First-principles data

According to HSE06+SOC, holes in K2NaGaAs2 (space group Ibam) has a Seebeck coefficient at 600 K (doping 1e+18 per cm³) of 682 μV/K, a Seebeck coefficient at 600 K (doping 1e+19 per cm³) of 484 μV/K, a Seebeck coefficient at 600 K (doping 1e+20 per cm³) of 292 μV/K and a Seebeck coefficient at 600 K (doping 1e+21 per cm³) of 135 μV/K. At the r2SCAN+SOC level, mobile holes (h⁺) in indium gallium nitride InGa2N3 (space group Cmc21) shows a Seebeck coefficient at 600 K (doping 1e+18 per cm³) of 712 μV/K, a Seebeck coefficient at 600 K (doping 1e+19 per cm³) of 514 μV/K, a Seebeck coefficient at 600 K (doping 1e+20 per cm³) of 318 μV/K and a Seebeck coefficient at 600 K (doping 1e+21 per cm³) of 140 μV/K. At the HSE06+SOC level, mobile holes (h⁺) in SrBaGeO4 (space group P212121) (remark: The holes are so heavy that they may hop rather than move in bands, which the calculation assumes) shows a Seebeck coefficient at 600 K (doping 1e+18 per cm³) of 817 μV/K, a Seebeck coefficient at 600 K (doping 1e+19 per cm³) of 619 μV/K, a Seebeck coefficient at 600 K (doping 1e+20 per cm³) of 421 μV/K and a Seebeck coefficient at 600 K (doping 1e+21 per cm³) of 225 μV/K. At the r2SCAN+SOC level, free carriers (electrons) in lead(IV) sulfide (space group I4/mcm) (remark: The undoped crystal's own electrons and holes change the coefficient by 10 μV/K or more up to 10¹⁹ per cm³ at 300 K, up to 10¹⁹ at 600 K and up to 10²⁰ at 900 K, and the second set's often at heavier doping and lower temperature too. Those values hang on the gap, and on giving electrons and holes the same relaxation time. r2SCAN usually makes a gap too narrow. HSE06 gives these bands a gap of 0.25 eV) shows a Seebeck coefficient at 600 K (doping 1e+18 per cm³) of -61 μV/K, a Seebeck coefficient at 600 K (doping 1e+19 per cm³) of -150 μV/K, a Seebeck coefficient at 600 K (doping 1e+20 per cm³) of -123 μV/K and a Seebeck coefficient at 600 K (doping 1e+21 per cm³) of -34 μV/K.